We ran r2SCAN+D3(BJ) on HfZrPtSe$_{6}$ in P3m1, #156 (strained +1.12% in shear between [11$\bar{2}$0] and [1$\bar{1}$00]) and found that its ⟨d$_{NN}$⟩ is 2.617 Å, its shortest center-to-vertex distance in the Zr coordination polyhedron is 2.676 Å and its longest Zr bond length in the first coordination shell is 2.686 Å.

We ran r2SCAN with HSE06 band edges on a S atom occupying an O lattice site (SO) in paratellurite (TeO$_{2}$) (at the defect's most favorable μ limit) (remark: further charges may be stable) and found that its defect formation energy with E$_{F}$ halfway between the VBM and CBM is 2.21 eV.

We ran r2SCAN with spin–orbit coupling on MgFeGe in P4/nmm, #129 and found that its spin part of the magnetisation is 0.61 T.

We ran r2SCAN+SOC on the neutral Cu vacancy (VCu) in Ti$_{2}$MnPt$_{2}$CuAl$_{2}$ in P$\bar{4}$m2, #115 (32-atom supercell) and found that its mean density of states in a window of roughly ±0.4 eV centred on E$_{F}$ is 0.326 states/eV per atom.

We ran DFT (r2SCAN) on FrScO$_{2}$ in Pna2$_{1}$, #33 and found that its mean atomic volume is 21.9 Å³ per atom.

We ran r2SCAN+rVV10 on LaPSe$_{4}$ in P2$_{1}$/m, #11 and found that its energy of exfoliation is 14.6 meV/Å², its layer exfoliation energy (ΔE$_{exf}$) is 57 meV/atom, its monolayer E$_{vac}$ − E$_{VBM}$ is 6.29 eV, its monolayer electron affinity is 4.42 eV and its out-of-plane distance between a layer's outermost nuclei is 5.82 Å.

When TlCrP2O7 in P21/c is calculated with hybrid DFT (HSE06), the calculated E$_{g}$ is 4.86 eV.

We ran r2SCAN+rVV10 with HSE06 band edges on Fm-3m K2S(111) on P-3m1 MgBe2N2(0001) and found that its valence-band edge of K$_{2}$S above that of MgBe$_{2}$N$_{2}$ is 1.22 eV and its conduction-band edge of K$_{2}$S above that of MgBe$_{2}$N$_{2}$ is -0.855 eV.

When BaSrMnS$_{3}$ in Pnma, #62 is calculated with hybrid DFT (HSE06), the calculated E$_{g}$ is 2.77 eV.

We ran r2SCAN with spin–orbit coupling on Sr2BiGaO6 in I4/m and found that its hole-band spin splitting is 0.00 meV, its VB spin-splitting coefficient α is 0.00 eV Å, its conduction-band spin splitting Δ$_{c}$ is 0.00 meV and its spin-splitting strength α in the conduction band is 0.00 eV Å.

When Er₂CuB₄O₁₀ in No. 14 is calculated with DFT (r2SCAN), the hole band mass in a direction inclined at 2° to [100] is 27 mₑ and the m*$_{h}$,b is 33 mₑ.

When K$_{4}$OsO$_{4}$ in C2/m, #12 is calculated with r2SCAN shifted to the HSE06 gap, the calculated E$_{onset}$ − E$_{g}$ is 0.10 eV, the direct-transition absorption onset at α = 10 × 10⁴ cm⁻¹ is 4.42 eV, the absorption coefficient at 589 nm from direct transitions is 0.00 per μm and the limiting efficiency of a 0.5-micrometre-thick solar cell based on the direct absorption spectrum is 4.9 %.

We ran DFT (r2SCAN) on Sc2MoMn3 in C2/m and found that its scandium 3d density of states at the Fermi energy per eV per scandium atom is 0.84, its molybdenum 4d density of states at the Fermi energy per eV per molybdenum atom is 0.70 and its manganese 3d density of states at the Fermi energy per eV per manganese atom is 0.63.

When Rb$_{2}$MnI$_{2}$Cl$_{4}$ in I4/mmm, #139 is calculated with r2SCAN with spin–orbit coupling, the Mn orbital moment for magnetization along the c axis is -0.011 μB.

When In$_{2}$AlAsSb$_{2}$ in I$\bar{4}$m2, #119 ((001) in-plane biaxial strain of +4.5%) is calculated with DFT (r2SCAN), the lowest ω$_{opt}$(Γ) (< 0 if imaginary) is 51.69 1/cm, the average lattice thermal conductivity at room temperature is 13.43 W/m·K, the in-plane (⊥ c) lattice thermal conductivity at room temperature is 15.47 W/m·K and the direction-averaged lattice contribution to the thermal conductivity at room temperature with every element isotopically pure is 13.50 W/m·K.

We ran DFT (r2SCAN) on Ca$_{2}$Cu$_{7}$Zn in P$\bar{4}$m2, #115 and found that its reflectance at 450 nm is 59 %, its reflectance at 550 nm is 70 %, its reflectance at 633 nm is 79 % and its reflectance at 650 nm is 80 %.

When Mg$_{3}$PtN in Pm$\bar{3}$m, #221 is calculated with DFT (r2SCAN) (remark: metallic, and in good metals electrons carry most of the heat), the Pugh's ratio B/G is 1.70, the longitudinal elastic wave velocity (v$_{l}$) is 5.42 km/s, the shear-wave speed c$_{s}$ is 3.12 km/s, the average elastic wave velocity v$_{m}$ is 3.46 km/s, the Debye temperature is 423 K and the minimum phonon thermal conductivity is 1.1 W/m·K.

We ran r2SCAN+rVV10 on La$_{2}$YScSe$_{6}$ in P2$_{1}$/c, #14 and found that its average partial charge on lanthanum by Bader partitioning is 1.88 e, its average partial charge on yttrium by Bader partitioning is 1.94 e, its average partial charge on scandium by Bader partitioning is 1.81 e and its average partial charge on selenium by Bader partitioning is -1.25 e.

When RuO$_{2}$(110) (P4$_{2}$/mnm)/RuSb$_{2}$(010) (Pnnm) is calculated with r2SCAN+rVV10 (remark: this method failed a lab check: work of separation), the work of interfacial separation is 1.38 J/m^2.

When holes in CsLaZnTe$_{3}$ in Cmcm, #63 is calculated with HSE06 with spin–orbit coupling, the S at carrier concentration 1e+18 cm⁻³ and T = 600 K is 577 uV/K, the S at carrier concentration 1e+19 cm⁻³ and T = 600 K is 381 uV/K, the S at carrier concentration 1e+20 cm⁻³ and T = 600 K is 201 uV/K and the S at carrier concentration 1e+21 cm⁻³ and T = 600 K is 68 uV/K.

When interstitial Ca (Ca$_{i}$) in SrCa$_{3}$Te$_{4}$ in Cmmm, #65 is calculated with hybrid DFT (HSE06) (remark: further charges may be stable), the ε(2+/+) − E$_{v}$ is 2.14 eV, the E$_{c}$ − ε(2+/+) is 0.17 eV, the ε(+/0) − E$_{v}$ is 2.27 eV and the donor ionization energy (+/0) is 0.04 eV.

When SrSiN$_{2}$ in P2$_{1}$/c, #14 is calculated with DFT (r2SCAN), the average phonon frequency of the Sr atoms is 129 1/cm, the average phonon frequency of the Si atoms is 530 1/cm and the average phonon frequency of the N atoms is 554 1/cm.

When La$_{2}$Cr$_{3}$O$_{12}$ in Fddd, #70 is calculated with DFT (r2SCAN), the electron effective mass along b is 1.5 mₑ, the electron effective mass m$_{e}$* along the a direction is 1.6 mₑ and the electron effective mass along c is 1.8 mₑ.

When the La vacancy (VLa) in La$_{2}$ScAlO$_{6}$ in P2$_{1}$/c, #14 is calculated with r2SCAN with HSE06 band edges (remark: further charges may be stable), the emission FWHM at room temperature for electron capture in charge state -2 is 0.70 eV.